DFT results

We ran DFT (r2SCAN) on B2 LaAg and found that its unit-cell volume (2 atoms) is 55.51 Å³.